Sm3Ir (Pnma); r2SCAN (remark: 4f moments left out); net magnetic moment per f.u. 0.33 μ_B